Crystal  Space group  Functional  Result
Na4PbSi2S6  C2  r²SCAN  minimum Si–S interatomic distance 2.13 Å; minimum Na–S interatomic distance 2.82 Å; minimum Pb–S interatomic distance 2.98 Å
ZnMnP2O7  P21/c  r²SCAN+U  minimum P–O interatomic distance 1.50 Å; minimum Zn–O interatomic distance 1.95 Å; minimum Mn–O interatomic distance 2.11 Å
ZrGa2  Imma  r²SCAN  shortest Ga–Ga bond length 2.51 Å; minimum Zr–Ga interatomic distance 2.89 Å
LaNiIrGe2  I-4m2  r²SCAN  minimum Ir–Ge interatomic distance 2.44 Å; minimum Ni–Ge interatomic distance 2.44 Å; minimum La–Ge interatomic distance 3.24 Å